DFT results

We ran r2SCAN with HSE06 band edges on a Ti vacancy defect (v(Ti)) in PbTi3O7 [P21/m, no. 11] (site 2e at 0.25 0.25 0.66, in the growth that favours it most) (remark: further charges may be stable) and found that its defect formation energy of the +2 charge state for EF at the valence band edge is 4.20 eV, its defect formation energy of the 0 charge state for EF at the valence band edge is 5.01 eV, its defect formation energy of the -1 charge state for EF at the valence band edge is 5.57 eV, its defect formation energy of the -2 charge state for EF at the valence band edge is 6.10 eV, its defect formation energy of the -3 charge state for EF at the valence band edge is 7.13 eV and its defect formation energy of the -4 charge state for EF at the valence band edge is 7.83 eV.

We ran r2SCAN with HSE06 band edges on Al replacing Mg (Al(Mg)) in MgGa2GeN4 [I-42m, no. 121] (in the growth that favours it most) and found that its defect formation energy of the +1 charge state for EF at the valence band edge is -1.67 eV and its defect formation energy of the 0 charge state for EF at the valence band edge is 1.73 eV.

We ran r2SCAN with HSE06 band edges on F replacing O (F(O)) in Lu2O2(O2) [C2/m, no. 12] (site 4i at 0.15 0 0.85, in equilibrium with the phases into which the crystal would decompose) and found that its defect formation energy of the +1 charge state for EF at the valence band edge is -0.49 eV, its defect formation energy of the 0 charge state for EF at the valence band edge is 1.90 eV and its defect formation energy of the -1 charge state for EF at the valence band edge is 3.21 eV.

When Br replacing Se (Br(Se)) in Mg3TeSe2 [Cc, no. 9] (site 4a at 0.39 0.25 0.63, in the growth that favours it most) is calculated with r2SCAN+rVV10 with HSE06 band edges, the defect formation energy of the +1 charge state for EF at the valence band edge is -1.70 eV, the defect formation energy of the 0 charge state for EF at the valence band edge is 1.48 eV and the defect formation energy of the -1 charge state for EF at the valence band edge is 5.00 eV.

We ran r2SCAN with HSE06 band edges on a Si vacancy defect (v(Si)) in Cu2ZnSiS4 [Pc, no. 7] (in the growth that favours it most) and found that its defect formation energy of the +1 charge state for EF at the valence band edge is 3.11 eV and its defect formation energy of the -4 charge state for EF at the valence band edge is 10.67 eV.

When antisite Cu on the In sublattice (Cu(In)) in Cu3In2GaSe6 [C2, no. 5] (site 2a at 0 0.5 0, in the growth that favours it most) is calculated with r2SCAN with HSE06 band edges (remark: further charges may be stable), the defect formation energy of the -1 charge state for EF at the valence band edge is 1.36 eV and the defect formation energy of the -2 charge state for EF at the valence band edge is 1.80 eV.

When a Ca vacancy defect (v(Ca)) in Ca3AsCl3 [Pm-3m, no. 221] (in the growth that favours it most) is calculated with r2SCAN+rVV10 with HSE06 band edges (remark: further charges may be stable), the defect formation energy of the -1 charge state for EF at the valence band edge is 3.04 eV and the defect formation energy of the -2 charge state for EF at the valence band edge is 4.54 eV.

We ran r2SCAN with HSE06 band edges on interstitial Er in KErO2 [R-3m] (in the growth that favours it most) (remark: further charges may be stable) and found that its defect formation energy of the +3 charge state for EF at the valence band edge is -4.49 eV, its defect formation energy of the +2 charge state for EF at the valence band edge is -0.25 eV and its defect formation energy of the +1 charge state for EF at the valence band edge is 4.45 eV.

We ran r2SCAN+rVV10 with HSE06 band edges on a native Cl interstitial (Cl(i)) in RbCdCl3 [Pnma, no. 62] (in the growth that favours it most) and found that its defect formation energy of the +1 charge state for EF at the valence band edge is 0.67 eV, its defect formation energy of the 0 charge state for EF at the valence band edge is 2.52 eV and its defect formation energy of the -1 charge state for EF at the valence band edge is 4.69 eV.

We ran r2SCAN with HSE06 band edges on a native Ge interstitial (Ge(i)) in Ga2GeSe [I-42d, no. 122] (in the growth that favours it most) and found that its defect formation energy of the +3 charge state for EF at the valence band edge is 2.48 eV, its defect formation energy of the +2 charge state for EF at the valence band edge is 1.70 eV, its defect formation energy of the +1 charge state for EF at the valence band edge is 2.33 eV, its defect formation energy of the 0 charge state for EF at the valence band edge is 3.05 eV, its defect formation energy of the -1 charge state for EF at the valence band edge is 4.07 eV and its defect formation energy of the -2 charge state for EF at the valence band edge is 4.87 eV.

We ran r2SCAN with HSE06 band edges on Y replacing Ca (Y(Ca)) in CaP2O6 [Cc, no. 9] (site 4a at 0.24 0.31 0.52, in the growth that favours it most) (remark: further charges may be stable) and found that its defect formation energy of the +1 charge state for EF at the valence band edge is -3.06 eV.

We ran r2SCAN+rVV10 with HSE06 band edges on F replacing Te (F(Te)) in AgInTeSe [Cc, no. 9] (in the growth that favours it most) and found that its defect formation energy of the +1 charge state for EF at the valence band edge is 0.86 eV, its defect formation energy of the 0 charge state for EF at the valence band edge is 1.78 eV and its defect formation energy of the -1 charge state for EF at the valence band edge is 2.71 eV.

When C replacing O (C(O)) in BaWO4 [P21/c, no. 14] (site 4e at 0.22 0.73 0.55, in the growth that favours it most) is calculated with r2SCAN with HSE06 band edges (remark: further charges may be stable), the defect formation energy of the -2 charge state for EF at the valence band edge is 11.25 eV.

We ran r2SCAN with HSE06 band edges on Ge replacing P (Ge(P)) in SrP2 [P21/c, no. 14] (site 4e at 0.43 0.6 0.28, in the growth that favours it most) and found that its defect formation energy of the +1 charge state for EF at the valence band edge is 0.71 eV, its defect formation energy of the 0 charge state for EF at the valence band edge is 1.00 eV and its defect formation energy of the -1 charge state for EF at the valence band edge is 1.76 eV.

When Sm replacing Hg (Sm(Hg)) in HgCdS2 [Pmn21, no. 31] (in the growth that favours it most) is calculated with r2SCAN+rVV10 with HSE06 band edges, the defect formation energy of the +1 charge state for EF at the valence band edge is -0.02 eV, the defect formation energy of the 0 charge state for EF at the valence band edge is 1.21 eV and the defect formation energy of the -1 charge state for EF at the valence band edge is 3.21 eV.

When O vacancy in Li8PbO6 [R-3] (in the growth that favours it most) is calculated with r2SCAN with HSE06 band edges (remark: further charges may be stable), the defect formation energy of the +2 charge state for EF at the valence band edge is -1.88 eV, the defect formation energy of the +1 charge state for EF at the valence band edge is 0.14 eV and the defect formation energy of the 0 charge state for EF at the valence band edge is 2.35 eV.

We ran r2SCAN with HSE06 band edges on Ar in an interstitial position (Ar(i)) in t-ZrO2 (in the growth that favours it most) (remark: further charges may be stable) and found that its defect formation energy of the +4 charge state for EF at the valence band edge is 0.11 eV, its defect formation energy of the +3 charge state for EF at the valence band edge is 2.22 eV, its defect formation energy of the +2 charge state for EF at the valence band edge is 3.29 eV, its defect formation energy of the +1 charge state for EF at the valence band edge is 6.20 eV, its defect formation energy of the 0 charge state for EF at the valence band edge is 7.51 eV and its defect formation energy of the -1 charge state for EF at the valence band edge is 12.67 eV.

We ran r2SCAN+rVV10 with HSE06 band edges on a native Ca interstitial (Ca(i)) in anti-K2NiF4-type Ca4Sb2O (in the growth that favours it most) (remark: further charges may be stable) and found that its defect formation energy of the 0 charge state for EF at the valence band edge is 2.67 eV.

When P replacing Si (P(Si)) in Cu3Ga3SiSe8 [P-4, no. 81] (in the growth that favours it most) is calculated with r2SCAN with HSE06 band edges, the defect formation energy of the +1 charge state for EF at the valence band edge is -0.20 eV, the defect formation energy of the 0 charge state for EF at the valence band edge is 0.95 eV and the defect formation energy of the -1 charge state for EF at the valence band edge is 2.19 eV.

When Li replacing Mg (Li(Mg)) in orthopyroxene MgGeO3 (site 8c at 0.16 0.12 0.51, in the growth that favours it most) is calculated with r2SCAN with HSE06 band edges (remark: further charges may be stable), the defect formation energy of the 0 charge state for EF at the valence band edge is 1.57 eV and the defect formation energy of the -1 charge state for EF at the valence band edge is 3.36 eV.

We ran r2SCAN+rVV10 with HSE06 band edges on Pb replacing Tl (Pb(Tl)) in Tl2TeO3 [P21/c, no. 14] (site 4e at 0.0 0.23 0.39, in the growth that favours it most) and found that its defect formation energy of the +1 charge state for EF at the valence band edge is -1.35 eV and its defect formation energy of the -1 charge state for EF at the valence band edge is 3.98 eV.

When N replacing O (N(O)) in La2SiO4Se [Pbcm, no. 57] (site 8e at 0.45 0.23 0.62, in the growth that favours it most) is calculated with r2SCAN with HSE06 band edges, the defect formation energy of the -1 charge state for EF at the valence band edge is 1.73 eV.

When H in an interstitial position (H(i)) in Cd3(AsO4)2 [P21/c, no. 14] (in the growth that favours it most) is calculated with r2SCAN with HSE06 band edges, the defect formation energy of the +1 charge state for EF at the valence band edge is -2.26 eV, the defect formation energy of the 0 charge state for EF at the valence band edge is 1.21 eV and the defect formation energy of the -1 charge state for EF at the valence band edge is 5.33 eV.

When Li on Zn's site in MgZnSe2 [Pmn21] (in the growth that favours it most) is calculated with r2SCAN+rVV10 with HSE06 band edges (remark: further charges may be stable), the defect formation energy of the 0 charge state for EF at the valence band edge is 0.99 eV and the defect formation energy of the -1 charge state for EF at the valence band edge is 1.53 eV.

We ran r2SCAN with HSE06 band edges on F on S's site in CuGa2AsS2 [I-4m2] (in the growth that favours it most) (remark: further charges may be stable) and found that its defect formation energy of the +1 charge state for EF at the valence band edge is 0.94 eV, its defect formation energy of the 0 charge state for EF at the valence band edge is 1.88 eV and its defect formation energy of the -1 charge state for EF at the valence band edge is 2.76 eV.

We ran r2SCAN with HSE06 band edges on N replacing S (N(S)) in BiRhS [P213, no. 198] (in the growth that favours it most) and found that its defect formation energy of the +1 charge state for EF at the valence band edge is 3.18 eV, its defect formation energy of the 0 charge state for EF at the valence band edge is 3.58 eV and its defect formation energy of the -1 charge state for EF at the valence band edge is 4.05 eV.

When F on S's site in Mg3Se2S [Cc] (in the growth that favours it most) is calculated with r2SCAN+rVV10 with HSE06 band edges, the defect formation energy of the +1 charge state for EF at the valence band edge is -1.13 eV, the defect formation energy of the 0 charge state for EF at the valence band edge is 1.93 eV and the defect formation energy of the -1 charge state for EF at the valence band edge is 5.44 eV.

When a native O interstitial (O(i)) in Mg6GeO8 [Fm-3m, no. 225] (in the growth that favours it most) is calculated with r2SCAN with HSE06 band edges, the defect formation energy of the +1 charge state for EF at the valence band edge is 2.13 eV, the defect formation energy of the 0 charge state for EF at the valence band edge is 3.66 eV, the defect formation energy of the -1 charge state for EF at the valence band edge is 8.17 eV and the defect formation energy of the -2 charge state for EF at the valence band edge is 13.68 eV.

When F on Se's site in Tb3CuSiSe7 [P63] (site 6c at 0.1 0.58 0.74, in the growth that favours it most) is calculated with r2SCAN with HSE06 band edges, the defect formation energy of the +1 charge state for EF at the valence band edge is 0.23 eV, the defect formation energy of the -1 charge state for EF at the valence band edge is 3.72 eV, the defect formation energy of the -2 charge state for EF at the valence band edge is 6.43 eV and the defect formation energy of the -3 charge state for EF at the valence band edge is 8.68 eV.

When Mg on In's site in In6WO12 [R-3] (in the growth that favours it most) is calculated with r2SCAN with HSE06 band edges, the defect formation energy of the +2 charge state for EF at the valence band edge is -0.38 eV and the defect formation energy of the -1 charge state for EF at the valence band edge is 3.35 eV.

When Sb on Si's site in MnAlSi [I4mm] (in the growth that favours it most) is calculated with r2SCAN with HSE06 band edges (remark: further charges may be stable), the defect formation energy of the +1 charge state for EF at the valence band edge is 1.46 eV, the defect formation energy of the 0 charge state for EF at the valence band edge is 2.94 eV and the defect formation energy of the -1 charge state for EF at the valence band edge is 5.74 eV.

When Tm replacing Cd (Tm(Cd)) in CuCdGaS3 [Cm, no. 8] (in the growth that favours it most) is calculated with r2SCAN with HSE06 band edges, the defect formation energy of the +1 charge state for EF at the valence band edge is 0.56 eV, the defect formation energy of the 0 charge state for EF at the valence band edge is 1.95 eV and the defect formation energy of the -1 charge state for EF at the valence band edge is 3.93 eV.